Calculated properties

1. Ag6 Au7 (R-3m, No. 166): PET-OMat-S (machine-learned potential) (remark: without LO-TO splitting) ω_max(Γ) 201 cm^-1
2. In1 Ir2 Sr8 (C2/m, No. 12), recoil-free γ-ray resonance absorption by iridium-193: DFT-r2SCAN isomer shift at Ir nuclei with respect to a metallic Ir absorber 2.06 mm/s
3. PbTiO3/YScO3 heterostructure (substrate: YScO3(001)): a dielectric-dependent hybrid + spin-orbit coupling (remark: this method failed a lab check: barrier for electrons) electron barrier from PbTiO3 into YScO3 3.162 eV
4. Li1 O13 V6 (C2/m, No. 12): r²SCAN+U transport spin polarization P_t 100 %
5. CeCrN2H (P4/mmm): DFT-HSE06 calculated direct band gap 1.41 eV
6. amorphous Zr57Hf33Nb10 oxide: r²SCAN+rVV10 (remark: a learned potential made the glass) harmonic specific heat at 500 K 0.444 J/(g K), harmonic specific heat at 600 K 0.459 J/(g K)
7. amorphous SiMgOxNy (Si:Mg = 87:13, O:N = 20:80): r²SCAN+rVV10 (remark: a learned potential made the glass) mass density 2.918 g/cc, E-modulus 209.875 GPa, average coordination number of the cations 4.105, bond length averaged over all bonds 1.792 Å, formation energy per atom (E_form) -1.424 eV atom⁻¹
8. C1 Hf5 N4 (R-3m, No. 166): DFT-r2SCAN R(450 nm) 46 %, R(550 nm) 88 %, R(633 nm) 92 %, R(650 nm) 93 %
9. Al1 H4 K1 O14 P4 (P-1, No. 2), 300 K: r²SCAN+rVV10 median heat-carrier speed in the most thermally conductive direction 2.2 km s⁻¹
10. Au2 Br1 Cs3 (Immm, No. 71): r²SCANh calculated bandgap 3.35 eV
11. CuAg2C3N3S3 (Cm), +2.4% biaxial strain in the (001) plane: BEEF-vdW total energy per atom referenced to zero strain 2.216 meV/atom, mean in-plane stress (negative in compression) 0.746 GPa
12. O7 Pr2 Sc2 Sr1 (Cmc2_1, No. 36): r²SCAN+rVV10 mean atomic volume 13.9 A^3/atom